Simulation summary

| Compound | Space group | Functional | Result |
|---|---|---|---|
| trigonal Se1 Te3 Tl2 Y2 | No. 156 | r²SCAN+rVV10 | unit-cell volume (8 atoms) 261.4 Å³ |
| PdNiSi2 | Pmc21 | GGA-PBEsol | unit cell volume (Z = 2) 105.3 Å³ |
| orthorhombic scandium monoselenide (ScSe) | No. 63 | r2SCAN meta-GGA | unit cell volume (16 atoms) 327.6 Å³ |
| orthorhombic Ir2 Mn1 | No. 63 | r2SCAN meta-GGA | cell volume (Z = 4) 166.0 Å³; volume per atom 13.83 Å³ |
| rhombohedral Mg2 Se2 Te5 Zn5 | No. 160 | GGA-PBEsol | cell volume V (hexagonal axes) 1159 Å³; number of atoms in the cell 42; volume per atom 27.60 Å³ |
| tetragonal Pt1 Rh2 Zn1 | No. 119 | r2SCAN meta-GGA | conventional cell volume (Z = 2) 112.0 Å³ |
| tetragonal Au1 Be1 Cu1 Sn1 Te4 | No. 82 | HSE06+D3 | cell volume V (16 atoms) 428.3 Å³ |
| C54 TiSi2 | Fddd | GGA-PBEsol | unit cell volume 332.4 Å³; number of atoms in the cell 24 |
| tetragonal Ag2 Cu1 N1 Te4 | No. 112 | MACE-MPA-0 (machine-learned potential) | cell volume V 422.9 Å³; number of atoms in the cell 16; volume per atom 26.43 Å³ |
| rhombohedral Cd2 S1 Se1 | No. 166 | GGA-PBEsol | cell volume V (hexagonal axes) 250.5 Å³; number of formula units Z 3; volume per atom 20.87 Å³ |
| tetragonal Ca1 In2 Pb1 | No. 123 | PET-MAD-S 1.6 (machine-learned potential) | cell volume (Z = 1) 108.5 Å³; volume per atom 27.12 Å³ |
| orthorhombic Cl1 Ge1 P1 Sn1 | No. 31 | rev-vdW-DF2 | cell volume V (8 atoms) 198.3 Å³ |
| TcCCl7 | P-1 | r²SCAN+rVV10 | cell volume 421.9 Å³; number of atoms in the cell 18 |
| orthorhombic Al4 As1 N1 P2 | No. 38 | PET-OMAD-S (machine-learned potential) | cell volume V (16 atoms) 288.5 Å³ |
| trigonal Ga1 In1 O6 Sc2 | No. 164 | AM05 | unit-cell volume 122.9 Å³; number of atoms in the cell 10 |
| orthorhombic Cu2 Hf4 La1 N8 Y1 | No. 38 | PET-OMAD-S (machine-learned potential) | unit cell volume (Z = 2) 386.4 Å³; volume per atom 12.07 Å³ |
| BaMgTe4 | P21/c | LAK | unit cell volume 461.0 Å³; number of formula units Z 2 |
| trigonal Ge3 Sn1 | No. 156 | GFN1-xTB (tight binding) | volume of the conventional unit cell 104.6 Å³; number of atoms in the cell 4 |
| orthorhombic K1 Lu1 S3 Zn1 | No. 63 | HSE06+D3 | conventional cell volume (Z = 4) 540.7 Å³; volume per atom 22.53 Å³ |
| rhombohedral Ca2 Mg1 Mo1 O6 | No. 146 | r²SCANh | unit-cell volume (hexagonal axes) 369.9 Å³; number of atoms in the cell 30; volume per atom 12.33 Å³ |
| tetragonal Cd1 Mg1 Te2 | No. 115 | GGA-PBEsol | volume of the conventional unit cell 135.3 Å³; number of formula units Z 1 |
| monoclinic Ba3 Cu2 Ni1 | No. 12 | r2SCAN meta-GGA | cell volume 839.8 Å³; number of atoms in the cell 24 |
| orthorhombic Cd1 P1 Sb1 | No. 24 | PET-OMAD-S (machine-learned potential) | unit cell volume (12 atoms) 306.3 Å³; volume per atom 25.52 Å³ |
| tetragonal Na1 O8 Tl1 W2 | No. 82 | r2SCAN meta-GGA | unit cell volume (Z = 2) 298.8 Å³ |